DFT results

crystal; space group; theory; result
KFe2SbO6; #148; r2SCAN+U; "cell volume (hexagonal axes) 462.9 Å³; number of atoms in the cell 30; volume per atom 15.43 Å³"
Mg2Zn; #140; r²SCAN; unit cell volume (12 atoms) 232.7 Å³